Simulation summary

| compound | symmetry | method | remark | result |
|---|---|---|---|---|
| Ag2 Ga1 In1 O4 | P-3m1 | LDA | - | unit cell volume 103.3 Å³; number of formula units Z 1; volume per atom 12.92 Å³ |
| Hg2 Mg3 O5 | I4/mmm | PET-OMAD-S (machine-learned potential) | - | unit cell volume 233.9 Å³; number of atoms in the cell 20 |
| As4 Ga3 In1 | Cm | PBEsol | - | unit cell volume 383.6 Å³; number of atoms in the cell 16 |
| Bi2 Si1 Ti4 | I4/mcm | r2SCAN | - | unit cell volume 546.3 Å³; number of formula units Z 4 |
| rhombohedral BiFeO3 | R3c | r2SCAN | - | unit cell volume (hexagonal axes) 373.4 Å³; number of formula units Z 6 |
| NbW5Ga2 | P-4m2 | PBEsol | - | unit cell volume (8 atoms) 123.1 Å³; volume per atom 15.38 Å³ |
| SnSiGe2O8 | P-1 | r2SCAN | - | unit cell volume 115.1 Å³; number of formula units Z 1 |
| Ag3B2 | P-3 | r2SCAN | - | unit cell volume 856.7 Å³; number of atoms in the cell 65 |
| SrPbTi2O6 | Imm2 | MACE-MPA-0 (machine-learned potential) | - | unit cell volume 253.5 Å³; number of formula units Z 2 |
| I1 K1 Ni2 O6 | R3 | HSE06 | not the ground state | unit cell volume (hexagonal axes) 364.2 Å³; number of atoms in the cell 30 |
| Al1 In1 O2 | Pna21 | HSE06 | - | unit cell volume 236.2 Å³; number of formula units Z 4 |
| Al1 B1 Ir3 Y1 | P63/mmc | PET-OMat-S (machine-learned potential) | - | unit cell volume (12 atoms) 186.1 Å³; volume per atom 15.51 Å³ |
| NiAs-type PtPb | - | SCAN | - | unit cell volume 87.52 Å³; number of atoms in the cell 4 |
| Pd2 Te2 Y5 | Cmcm | r2SCAN | - | unit cell volume 944.3 Å³; number of atoms in the cell 36 |
| Ga1 O4 P1 | Cmmm | r2SCAN | - | unit cell volume (Z = 2) 103.1 Å³; volume per atom 8.590 Å³ |
| Ca1 Ni1 Pb1 | P4/nmm | r2SCAN | - | unit cell volume 139.5 Å³; number of atoms in the cell 6; volume per atom 23.26 Å³ |